the lutetium thorium sulfide LuThS2 in R-3m was studied in r2SCAN, where its energy above hull equals 3 meV/atom, its cohesive energy equals 6.10 eV/atom, its states at Fermi level equals 0.49 per eV per atom, its unenhanced Sommerfeld coefficient equals 4.64 mJ/(mol K²), its density equals 9.12 g/cm³ and its formation energy with spin-orbit coupling equals -2.048 eV/atom.
Within r2SCAN, Ca2Mg3Ga2 intermetallic in C2/m is found to have an energy above hull of 37 meV/atom, a cohesive energy of 2.44 eV/atom, a states at Fermi level of 0.51 per eV per atom, an unenhanced Sommerfeld coefficient of 8.47 mJ/(mol K²) and a density of 2.84 g/cm³.